At the AM05 level, KNaTeBr$_4$Cl$_2$ (C2) shows a calculated bandgap of 2.8 eV.
At the r²SCAN level, BaCrCoP$_2$ (I$\bar{4}$m2) shows a reflectivity for light of wavelength 450 nm of 35 %, a reflectivity for light of wavelength 550 nm of 39 %, a reflectivity for light of wavelength 633 nm of 41 % and a reflectivity for light of wavelength 650 nm of 40 %.
At the r²SCAN level, La$_3$Ni$_2$Pd$_2$Si$_4$ (Immm) shows a σ$_{abs}$/V for a small spherical nanoparticle in water at λ = 400–700 nm of 20 μm²/μm³ and a σ$_{abs}$/V for a small spherical nanoparticle in water at λ = 700–1350 nm of 7.7 μm²/μm³.
At the r²SCAN level, Ca$_4$NpN$_4$ (C2/m) shows a number of interstitial electrons per formula unit of 0.65.
According to HSE06, a neutral Ge antisite on the Si site (Ge$_\text{Si}$) (next to 6 Ni and 3 Pt) in Pt$_3$Ni$_5$GeSi$_3$ (Pm) (24 atoms per supercell, pure elements as reference) (remark: doubtful: it includes the strain energy of another functional's geometry) has a defect formation enthalpy ΔH$_f$ of 0.7 eV.
According to r2SCAN+U, GdY$_3$Fe$_4$O$_{12}$ (Pm) has a calculated bandgap of 2.7 eV.
At the r²SCAN level, CaAu$_2$Si$_2$ (I4/mmm) shows a resistivity × MFP, worst axis of 16.1 ×10⁻¹⁶ Ω m².
According to r²SCAN, HfRu2Zn (P4/mmm) has a L* of 72, an a* of 2, a yellowness (b*) of -5 and a colour coordinate C* (CIELAB) of 5.
According to HSE06, MnF$_4$ (manganese(IV) fluoride) (I4$_1$/a) has a max abs(m) in Mn atomic spheres of 2.41 μB.
At the r²SCAN level, Na$_{15}$Pb$_4$ (I$\bar{4}$3d) shows a Pb 6s partial density of states at the Fermi level per eV per Pb atom of 0.004 and a Pb 6p partial density of states at the Fermi level per eV per Pb atom of 1.92.
At the r2SCAN+U level, BaSrMnO4 (I4mm) shows an electron mass m* in the basal (ab) plane of 0.29 m_e.
According to HSE06, the (11-20) surface of Ba3GdInS6 (R-3c) (ending in 2 Ba over 2 S, from the bulk band edges) has a CBM depth below vacuum of 1.2 eV.